First-principles data

Formula, Space group, Method, Vibrational free energy (50 K) [meV/atom], Vibrational free energy (100 K) [meV/atom], Vibrational free energy (200 K) [meV/atom], Vibrational free energy (298 K) [meV/atom], Vibrational free energy (600 K) [meV/atom], Vibrational free energy (1000 K) [meV/atom]
Ba7Ti(BO3)6, #148, r2SCAN, 82, 80, 68, 49, -42, -215
Ca10(PO4)6S, #147, r2SCAN, 82, 80, 71, 55, -26, -187
Sr2ZnGe2O7, #113, r2SCAN, 63, 61, 49, 29, -68, -253
Ca4Sn3GeN8, #166, r2SCAN, 62, 60, 52, 36, -52, -223